{"compound": "V2SbS4Cl3", "space_group": "P3", "method": "DFT (r2SCAN)", "conventional cell volume (20 atoms) [Å³]": 506.4, "volume per atom [Å³]": 25.32}
{"compound": "K2AuF4", "space_group": "C2/m, #12", "method": "SevenNet-l3i5 (machine-learned potential)", "conventional cell volume (Z = 2) [Å³]": 259.5}
{"compound": "Zr3NbN2", "space_group": "Cmcm", "method": "DFT (r2SCAN)", "conventional cell volume (Z = 4) [Å³]": 370.6}
{"compound": "Mg3Ta2NbN6", "space_group": "C2/m, #12", "method": "DFT (PBEsol)", "conventional cell volume (24 atoms) [Å³]": 247.0}
{"compound": "AgCuGa2", "space_group": "I-4m2, #119", "method": "DFT (PBEsol)", "conventional cell volume (Z = 2) [Å³]": 120.0}
{"compound": "RhCuAl6", "space_group": "Fm-3m", "method": "PET-OMAD-S (machine-learned potential)", "conventional cell volume (32 atoms) [Å³]": 460.6, "volume per atom [Å³]": 14.39}
{"compound": "In2AuCoSb2", "space_group": "R-3m, #166", "method": "PET-OMat-S (machine-learned potential)", "conventional cell volume (hexagonal axes) [Å³]": 412.4, "number of atoms in the cell": 18, "volume per atom [Å³]": 22.91}
{"compound": "Cs5RbCl2Br4", "space_group": "C2/m", "method": "vdW-DF2", "conventional cell volume (Z = 2) [Å³]": 1133}
{"compound": "potassium aurate", "space_group": "C2/m, #12", "method": "DFT (PBEsol)", "conventional cell volume (Z = 2) [Å³]": 132.9}
{"compound": "La2Ni2O5", "space_group": "Cmmm, #65", "method": "r²SCAN+U", "conventional cell volume (18 atoms) [Å³]": 224.3}
{"compound": "Zn2InSb2", "space_group": "I4/mmm, #139", "method": "WC", "conventional cell volume (10 atoms) [Å³]": 236.2}
{"compound": "Ti2NbO6", "space_group": "C2, #5", "method": "DFT (r2SCAN)", "conventional cell volume [Å³]": 582.1, "number of atoms in the cell": 54}
{"compound": "RhIrAl2", "space_group": "P4/mmm, #123", "method": "DFT (r2SCAN)", "conventional cell volume [Å³]": 53.24, "number of atoms in the cell": 4}
{"compound": "RuPtNi3Al5", "space_group": "P4mm, #99", "method": "DFT (r2SCAN)", "conventional cell volume (10 atoms) [Å³]": 126.0}
{"compound": "Rb2Ce2MnSe6", "space_group": "C2/m", "method": "r²SCAN+rVV10", "conventional cell volume [Å³]": 705.1, "number of atoms in the cell": 22, "volume per atom [Å³]": 32.05}
{"compound": "Zr2NbN3", "space_group": "Immm, #71", "method": "PET-OMat-S (machine-learned potential)", "conventional cell volume [Å³]": 141.0, "number of formula units Z": 2, "volume per atom [Å³]": 11.75}